{"compound": "ZrSe", "space_group": "P4/nmm", "method": "r²SCAN", "volume [Å³/atom]": 20.9}
{"compound": "ScZr4", "space_group": "I4/m", "method": "r2SCAN+rVV10", "volume [Å³/atom]": 23.1}
{"compound": "Ca2RhZn3Ge4", "space_group": "P-4m2", "method": "r²SCAN", "states at the Fermi level [per eV per atom]": 0.36}
{"compound": "monolayer InSe stacked on monolayer Mo0.25W0.75Te2", "method": "r2SCAN+rVV10 with HSE06 band edges", "remark": "this method failed a lab check: barrier for holes", "hole barrier from the lower sheet into the upper [eV]": 1.582}
{"compound": "NiCaSi3", "space_group": "I4mm", "system": "neutral point defect Vac_Ni, supercell size: 25 atoms", "method": "MS-B86bl", "density of states within about 0.4 eV of the Fermi level [states/eV per atom]": 0.298}
{"compound": "PuLa3Cs4Te8", "space_group": "R-3m", "method": "r2SCAN+rVV10", "other spins edge below the valence band top [eV]": 0.40, "other spins edge above the conduction band bottom [eV]": 0.68}
{"compound": "Zr2AsPS2", "space_group": "Imm2", "method": "r²SCAN", "states at the Fermi level [per eV per atom]": 0.17}
{"compound": "Rb5H4Cl", "space_group": "Immm", "method": "r2SCAN+rVV10", "mean electron mass [m_e]": 0.65}
{"compound": "OsRe7", "space_group": "P-6m2", "method": "r²SCAN", "density [g/cm³]": 21.22, "mean distance to the nearest neighbour [Å]": 2.728, "lattice constant a [Å]": 5.517, "lattice constant c [Å]": 4.434, "mean distance from Re to its 12 nearest neighbours [Å]": 2.744, "mean distance from Os to its 12 nearest neighbours [Å]": 2.744}
{"compound": "Al4AsS3", "space_group": "I4/mmm", "system": "uniaxial [001] strain of +1.2%", "method": "r²SCAN", "lowest optical phonon at the zone centre (negative if imaginary) [cm⁻¹]": -38.18}
{"compound": "RbBr(100)/SrO(100)", "method": "r2SCAN+rVV10", "work of separation [J/m²]": 0.255, "shortest distance across [Å]": 3.33, "interface dipole [eV]": -0.267}
{"compound": "ReSi2O15P3", "space_group": "P-1", "method": "r²SCAN", "mean Bader charge (Re) [e]": 3.13, "mean Bader charge (Si) [e]": 3.38, "mean Bader charge (P) [e]": 3.93, "mean Bader charge (O) [e]": -1.45}
{"compound": "Pd3B(010)/ZnAs(001), lattice match 2", "method": "r2SCAN+rVV10", "remark": "this method failed a lab check: work of separation", "work of separation [J/m²]": 1.97}
{"compound": "RuV2TiN4", "space_group": "P-3m1", "method": "HSE", "density of states within about 0.2 eV of the Fermi level [states/eV per atom]": 0.289}
{"compound": "Au2CaO4", "space_group": "I41/a", "system": "point defect F_O", "method": "r2SCAN with HSE06 band edges", "remark": "further charges may be stable", "zero phonon line (hole capture at charge 0) [eV]": 2.04, "relaxation energy (hole capture at charge 0) [eV]": 0.66, "mean phonon energy (hole capture at charge 0) [meV]": 40, "lower bound on the Huang Rhys factor (hole capture at charge 0)": 16.5, "classical barrier to nonradiative capture (hole capture at charge 0) [eV]": 0.73, "emission peak if radiative (hole capture at charge 0) [eV]": 1.39}
{"compound": "SnAuLa3S7", "space_group": "P63", "system": "p-type carriers", "method": "r2SCAN + SOC", "Seebeck coefficient at 600 K (doping 1e+18 per cm³) [μV/K]": 667, "Seebeck coefficient at 600 K (doping 1e+19 per cm³) [μV/K]": 470, "Seebeck coefficient at 600 K (doping 1e+20 per cm³) [μV/K]": 278, "Seebeck coefficient at 600 K (doping 1e+21 per cm³) [μV/K]": 114}